* Ag2GaVTe4 (space group I-4): BLYP (remark: another spin order may be lower) magnetic moment 2.00 μB per formula unit